{"formula": "Fe2Ni2Pd2Pt", "sg": "C2/m", "xc": "r2SCAN meta-GGA", "local magnetic moment on Fe [μB]": 3.31, "local magnetic moment on Ni [μB]": 0.85, "local magnetic moment on Pd [μB]": 0.31, "local magnetic moment on Pt [μB]": 0.39}
{"formula": "Rb3La3NpO8", "sg": "R-3m, rhombohedral", "xc": "r2SCAN+U", "local magnetic moment on Np [μB]": 2.63}
{"formula": "2H-NbSe2", "xc": "r2SCAN+rVV10", "local magnetic moment on Nb [μB]": 0.52}
{"formula": "SrCuPuSe3", "sg": "Cmcm, orthorhombic", "xc": "r2SCAN+rVV10", "local magnetic moment on Cu [μB]": -0.03, "local magnetic moment on Pu [μB]": 4.81}